| formula | symmetry | theory | modulus of elasticity in shear [GPa] | modulus of elasticity in tension [GPa] | negative ratio of transverse to axial strain | density ρ [g/cm3] | bulk modulus of elasticity [GPa] | universal anisotropy factor A_U |
|---|---|---|---|---|---|---|---|---|
| Sr₂LaTaO₆ | C2/m, monoclinic | r2SCAN meta-GGA | 48.4 | 130 | 0.34 | 6.46 | 133 | 2.0 |